We ran r2SCAN on the (110) surface of Gd4GeO8 [Pnma] (ending in Gd over O, O, O, 2 O, Gd, GdO, Ge, GdO, O, O, GdO, Ge, GdO, Gd, 2 O, O, O, O, Gd, Gd, O, O, O, 2 O and Gd, from the bulk band edges) and found that its surface electron affinity χ is 0.60 eV. When Co₃Mn₃Ti₂O₁₆ [Cm] is calculated with r2SCAN+U shifted to the HSE06 gap, the calculated optical absorption onset relative to E_g is 0.00 eV, the direct-transition absorption onset at α = 10 × 10⁴ cm⁻¹ is 2.93 eV, the direct absorption coefficient at 589 nm is 0.00 per μm and the ideal solar cell efficiency for a 0.5 μm thick absorber with direct absorption only is 8.5 %.